Pd4Pt4Sn (space group I4/mmm) by r²SCAN => volume of the conventional unit cell 280.8 Å³, number of atoms in the cell 18, volume per atom 15.60 Å³
RbCdInI5Br (space group P1) by HSE06 => unit cell volume (Z = 1) 404.3 Å³
Ga4AlB3P8 (space group Pmm2) by GGA-PBEsol => volume of the unit cell 266.7 Å³, number of atoms in the cell 16
Cu2InGaSe4 (space group I-4) by r²SCAN => volume of the conventional unit cell 371.1 Å³, number of formula units Z 2, volume per atom 23.19 Å³
In2SbO5 (space group Cmcm) by r²SCAN => unit-cell volume 468.5 Å³, number of formula units Z 4
Sc2Pt2Ni2ZnIn (space group P-4m2) by HISS => volume of the unit cell (Z = 1) 124.7 Å³
PtLi2In (space group P4/mmm) by MACE-MPA-0 (machine-learned potential) => volume of the unit cell (4 atoms) 64.56 Å³
Sc2CuGeO5 (space group P3m1) by rev-vdW-DF2 => unit cell volume (9 atoms) 108.8 Å³
Mg3VO4 (space group P4/mmm) by r²SCAN+U => unit-cell volume 76.32 Å³, number of atoms in the cell 8
RbSe3Br (space group R3m) by LDA => volume of the unit cell (hexagonal axes, Z = 3) 487.6 Å³, volume per atom 32.51 Å³
B3P2As (space group P3m1) by GFN1-xTB (tight binding) => unit cell volume (Z = 1) 73.95 Å³
kyawthuite (BiSbO4) (space group C2/c) by optB86b-vdW => volume of the conventional unit cell (Z = 4) 316.6 Å³, volume per atom 13.19 Å³
Sc4C5 (space group Pbam) by r²SCAN => unit cell volume 231.1 Å³, number of atoms in the cell 18
TaNbW10 (space group P-1) by GGA-PBEsol => unit-cell volume 191.4 Å³, number of atoms in the cell 12
PdMn8 (space group I4/mmm) by HISS => conventional cell volume (18 atoms) 196.0 Å³, volume per atom 10.89 Å³
K2LaClF4 (space group P4/mmm) by r²SCAN+rVV10 => unit-cell volume 154.0 Å³, number of formula units Z 1
Pb2MgF6 (space group P-3m1) by r²SCAN+rVV10 => conventional cell volume (Z = 1) 115.6 Å³
MgZnGe4O10 (space group Amm2) by LDA => unit cell volume 342.2 Å³, number of formula units Z 2, volume per atom 10.69 Å³
HfZn3Al3 (space group R-3m) by r²SCAN => cell volume V (hexagonal axes, Z = 3) 375.4 Å³
BaFe2ZrO6 (space group R3) by MACE-MPA-0 (machine-learned potential) => unit-cell volume (hexagonal axes, 30 atoms) 387.7 Å³
VSe2 (space group R3m) by rev-vdW-DF2 => volume of the conventional unit cell (hexagonal axes) 353.0 Å³, number of atoms in the cell 18
LuYFe3Co (space group P6_3mc) by r²SCAN => conventional cell volume (12 atoms) 193.2 Å³
BaCo2As2 (space group Fmmm) by HSE06 => unit cell volume (20 atoms) 376.3 Å³, volume per atom 18.82 Å³
Cu10SnGe (space group C2/m) by r²SCAN+SOC => cell volume 302.6 Å³, number of formula units Z 2, volume per atom 12.61 Å³